DFT results

When GaPdPt [Pnma] is calculated with DFT (r2SCAN), the width of the hyperbolic frequency range is 0.00 eV and the mean imaginary part of the interband dielectric function from 800 to 2500 nm is 36.

We ran DFT (r2SCAN) on BiC2Hf4 [R-3m] and found that its width of the hyperbolic frequency range is 0.00 eV and its mean imaginary part of the interband dielectric function from 800 to 2500 nm is 40.

When IrNbTa6 [Cmmm] is calculated with DFT (r2SCAN), the width of the hyperbolic frequency range is 0.00 eV and the mean imaginary part of the interband dielectric function from 800 to 2500 nm is 44.

We ran DFT (r2SCAN) on Ca2Zn2In3 [Cmcm] and found that its width of the hyperbolic frequency range is 0.00 eV and its mean imaginary part of the interband dielectric function from 800 to 2500 nm is 34.